At the r²SCAN level, RhPtAl2 in I4/mmm shows a total DOS at the Fermi energy calculated with SOC of 0.25 per eV per atom and a cohesive energy with SOC of 5.46 eV atom⁻¹. According to r²SCAN+rVV10, AuGeSb in C2, No. 5 has a total DOS at the Fermi energy calculated with SOC of 0.03 per eV per atom.